Simulation summary

At the r²SCAN level, tetragonal SrCrSnAs$_{2}$ in P4/nmm, #129 shows a unit cell volume (Z = 2) of 260.0 Å³.

According to PBEsol, MnGa4 in Im-3m (remark: not the ground state) has a unit cell volume (Z = 2) of 167.8 Å³.